{"compound": "trigonal Ta2WSnS8", "space_group": "No. 156", "system": "on the lattice of Ta2WSnSe8", "method": "r2SCAN+rVV10", "lowest ω_opt(Γ) (< 0 if imaginary) [cm^-1]": -85.49}
{"compound": "rhombohedral ScIn2Ga2N5", "space_group": "No. 160", "method": "DFT (r2SCAN)", "lowest ω_opt(Γ) (< 0 if imaginary) [cm^-1]": 54.36}
{"compound": "AlZrZn2", "space_group": "P4/mmm", "method": "DFT-PBEsol", "lowest ω_opt(Γ) (< 0 if imaginary) [cm^-1]": 131.0}
{"compound": "cubic Be4S3O", "space_group": "No. 215", "method": "DFT-PBEsol", "lowest ω_opt(Γ) (< 0 if imaginary) [cm^-1]": 238.6, "one-third of the trace of the high-frequency dielectric tensor": 5.266, "mean long-wavelength refractive index": 2.295, "extraordinary minus ordinary refractive index": 0.000}
{"compound": "cubic Li3SH", "space_group": "No. 221", "method": "DFT-PBEsol", "lowest ω_opt(Γ) (< 0 if imaginary) [cm^-1]": 195.3, "one-third of the trace of the high-frequency dielectric tensor": 4.907, "mean long-wavelength refractive index": 2.215, "extraordinary minus ordinary refractive index": 0.000}
{"compound": "tetragonal BaLa2O2", "space_group": "No. 139", "system": "on the lattice of BaY2O2", "method": "BLYP", "lowest ω_opt(Γ) (< 0 if imaginary) [cm^-1]": 31.22}
{"compound": "Zr5Zn", "space_group": "P-62m", "system": "+2.25% shear strain between [1-100] and [11-20]", "method": "MACE-MPA-0 (machine-learned potential)", "lowest ω_opt(Γ) (< 0 if imaginary) [cm^-1]": 68.06}
{"compound": "orthorhombic BaSnF6", "space_group": "No. 67", "method": "DFT-PBEsol", "lowest ω_opt(Γ) (< 0 if imaginary) [cm^-1]": 14.94}
{"compound": "tetragonal Sr2Mn2OTe2F2", "space_group": "No. 139", "method": "HISS", "lowest ω_opt(Γ) (< 0 if imaginary) [cm^-1]": 73.47}
{"compound": "tetragonal Mg3Sc4Ru", "space_group": "No. 123", "method": "DFT-PBEsol", "lowest ω_opt(Γ) (< 0 if imaginary) [cm^-1]": 68.96, "phonon resistivity ρ_ph perpendicular to c at T = 300 K [micro-ohm cm]": 28.64, "phonon contribution to the c-axis resistivity at 300 K [micro-ohm cm]": 48.13, "e-ph coupling constant": 0.260, "electron MFP at 300 K [nm]": 6.194}
{"compound": "Ir3Zn", "space_group": "P4/mmm", "method": "MACE-MPA-0 (machine-learned potential)", "lowest ω_opt(Γ) (< 0 if imaginary) [cm^-1]": 88.57}
{"compound": "MgZrIrCo", "space_group": "F-43m", "system": "-1.5% biaxial strain in the (110) plane", "method": "DFT-PBEsol", "lowest ω_opt(Γ) (< 0 if imaginary) [cm^-1]": 168.6}
{"compound": "trigonal GeSiC", "space_group": "No. 156", "method": "DFT-PBEsol", "lowest ω_opt(Γ) (< 0 if imaginary) [cm^-1]": 81.91}
{"compound": "rhombohedral PdAu2Zn2", "space_group": "No. 166", "system": "at 1.5 GPa", "method": "DFT (r2SCAN)", "lowest ω_opt(Γ) (< 0 if imaginary) [cm^-1]": 94.95}
{"compound": "monoclinic W2Ru2CN", "space_group": "No. 6", "method": "PET-OMat-S (machine-learned potential)", "lowest ω_opt(Γ) (< 0 if imaginary) [cm^-1]": 118.4}
{"compound": "tetragonal AlB2As3", "space_group": "No. 119", "system": "at 2.5 GPa", "method": "DFT-PBEsol", "lowest ω_opt(Γ) (< 0 if imaginary) [cm^-1]": 94.92, "κ_l,avg (300 K) [W/(m·K)]": 82.99, "lattice contribution to the thermal conductivity normal to the c axis at 300 K [W/(m·K)]": 97.19, "mean phonon thermal conductivity κ_ph at 300 K, excluding phonon-isotope scattering [W/(m·K)]": 84.37}
{"compound": "SiGeO4", "space_group": "P1", "system": "+1% biaxial strain in the (100) plane", "method": "DFT (r2SCAN)", "lowest ω_opt(Γ) (< 0 if imaginary) [cm^-1]": 63.23, "one-third of the trace of the high-frequency dielectric tensor": 2.614, "mean long-wavelength refractive index": 1.617}
{"compound": "zinc-blende GaAs", "space_group": "F-43m", "system": "+1.5% shear strain between [110] and [001]", "method": "Tersoff (force field)", "lowest ω_opt(Γ) (< 0 if imaginary) [cm^-1]": 348.8}
{"compound": "tetragonal MoAu2Cu", "space_group": "No. 123", "method": "PET-OMat-S (machine-learned potential)", "lowest ω_opt(Γ) (< 0 if imaginary) [cm^-1]": 72.96}
{"compound": "trigonal Ta4Ti2C3", "space_group": "No. 157", "method": "DFT-PBEsol", "lowest ω_opt(Γ) (< 0 if imaginary) [cm^-1]": 130.8}
{"compound": "La2AsBi", "space_group": "R-3m", "method": "DFT-PBEsol", "lowest ω_opt(Γ) (< 0 if imaginary) [cm^-1]": 91.36}
{"compound": "orthorhombic Pb2GeSi7", "space_group": "No. 44", "method": "PET-OMat-S (machine-learned potential)", "lowest ω_opt(Γ) (< 0 if imaginary) [cm^-1]": 36.65, "κ_l,avg (300 K) [W/(m·K)]": 14.42, "mean phonon thermal conductivity κ_ph at 300 K, excluding phonon-isotope scattering [W/(m·K)]": 14.88}
{"compound": "MgPtCuSn", "space_group": "F-43m", "method": "PET-OMAD-S (machine-learned potential)", "lowest ω_opt(Γ) (< 0 if imaginary) [cm^-1]": 71.24}
{"compound": "Cs2ZrBr5I", "space_group": "I4mm", "system": "+1.6% biaxial strain in the (100) plane", "method": "DFT-PBEsol", "lowest ω_opt(Γ) (< 0 if imaginary) [cm^-1]": 16.34, "one-third of the trace of the high-frequency dielectric tensor": 3.689, "mean long-wavelength refractive index": 1.921}